KHg(HF2)F4 [P-1] by r²SCAN → field gradient Vzz (K) -1.49 ×10²¹ V/m², field gradient's asymmetry (K) 0.83, quadrupole coupling size (K) 2.17 MHz, highest NQR line (K) 1.20 MHz, field gradient's asymmetry (H) 0.20
Sn5Ge2Si3 [Imm2] by WC (remark: doubtful: it includes the strain energy of another functional's geometry) → formation energy 0.1 eV per atom
Ce3AgSiS7 [P63] by r2SCAN shifted to the HSE06 gap → onset of direct absorption at 1 per μm 2.91 eV, computed onset above band gap 0.18 eV, onset of direct absorption at 10 per μm 4.25 eV, direct absorption at 589 nm 0.00 per μm, efficiency of an ideal solar cell 0.5 μm thick by direct absorption 4.4 %
CoTe2O5 [Pnma] by r2SCAN+U → largest altermagnetic splitting 0.11 eV, mean altermagnetic splitting 0.013 eV, lead of the best altermagnetic order over the best other 1.1 meV per magnetic atom
CaScCu2Ga2 [P-3m1] by r²SCAN → shear modulus 47.4 GPa, Young's modulus 116 GPa, Poisson ratio 0.23, density 5.26 g/cm³, hydrostatic bulk modulus 68.1 GPa, universal anisotropy index 0.80
Zr2Ru3NiSi2Ge [Amm2] by PET-OMat-S (machine-learned potential) → bulk modulus 185 GPa
Ba4Rh3NbO12 [R-3m] by r²SCAN → states at the Fermi level per eV per atom of its element (Ba 5d) 0.007, states at the Fermi level per eV per atom of its element (Rh 4d) 0.29, states at the Fermi level per eV per atom of its element (Nb 4d) 0.018, states at the Fermi level per eV per atom of its element (O 2p) 0.061
TmTiGe [P4/nmm] by r²SCAN → net moment without 4f moments 0.51 μB per formula unit, magnetisation without 4f moments 0.097 T, spin polarisation at Fermi level percent without 4f moments -34
BaPd2P4 [I4/mmm] by HSE06+SOC → undoped conductivity over relaxation time (300 K) 140 ×10¹⁸ per Ω m s, undoped conductivity over relaxation time (600 K) 140 ×10¹⁸ per Ω m s, undoped conductivity over relaxation time (900 K) 150 ×10¹⁸ per Ω m s
Mg2VO3 [C2/m] by PBEsol → bulk modulus 167 GPa
scheelite-type NH4ReO4 by r2SCAN+rVV10 → field gradient Vzz (O) 3.08 ×10²¹ V/m², field gradient's asymmetry (O) 0.18, quadrupole coupling size (O) 1.91 MHz, highest NQR line (O) 0.568 MHz
silver bismuth selenide [R3m] by PET-MAD-S 1.6 (machine-learned potential) → formation energy -0.2 eV per atom [experiment: AgBiSe2 (P-3m1): formation enthalpy -94.1 kJ/mol (298 K, EMF)]
WSe2/ZrSe2 bilayer by r2SCAN+rVV10 with HSE06 band edges → electron barrier from the lower sheet into the upper 1.35 eV
HfCo4Sn [F-43m] by r²SCAN → states at Fermi level with spin-orbit coupling 1.04 per eV per atom
Mg2Ga9Sn [P4/mmm] by r²SCAN → computed band gap 0.0 eV
GaTiF6 [P-1] by r2SCAN+U → mean phonon frequency (Ga) 258 cm-1, mean phonon frequency (Ti) 320 cm-1, mean phonon frequency (F) 304 cm-1
O3-NaRhO2 by r2SCAN+SOC (remark: The undoped crystal's own electrons and holes change the coefficient by 10 μV/K or more up to 10¹⁸ per cm³ at 900 K, and the second set's often at heavier doping and lower temperature too. Those values hang on the gap, and on giving electrons and holes the same relaxation time. r2SCAN usually makes a gap too narrow. HSE06 gives these bands a gap of 3.22 eV; The holes are so heavy that they may hop rather than move in bands, which the calculation assumes) → undoped carriers of each sign (900 K) 3.6e+16 per cm³
Sr2Y3Te6(10-1) [C2/m] by r2SCAN+rVV10 → surface energy 0.5 J/m²
Sr6S5 [C2/m] by HSE06 → computed band gap 0.7 eV
Fe0.5Co0.5Al [Pm-3m], configurationally random alloy by r²SCAN → mean nearest neighbour distances (Co–Al) 2.46 Å, mean nearest neighbour distances (Fe–Al) 2.50 Å
Mg3B7O13F boracite, temp. 600 K by r²SCAN → lattice thermal conductivity within one 100 nm grain (a) 5.4 W/(m K), lattice thermal conductivity within one 100 nm grain (b) 5.4 W/(m K), lattice thermal conductivity within one 100 nm grain (c) 5.1 W/(m K)
AgScSe2 [I-42d] by r²SCAN (remark: without LO-TO splitting) → highest zone-center phonon frequency 281 cm⁻¹
Al7P2As3Sb2 [R3m], neutral point defect Al_As (site 1 of 3), 56 atoms/cell by r²SCAN → mean outward shift of the defect site's first shell of neighbours 0.099 Å, largest shift of a host atom 0.139 Å
Tl3MoF7 [Cm] by r2SCAN+U shifted to the HSE06 gap → refractive index at long wavelengths 1.85, electronic permittivity 3.43, refractive index at 589 nm 1.90, birefringence at long wavelengths 0.040, birefringence at 589 nm 0.049, Abbe number 22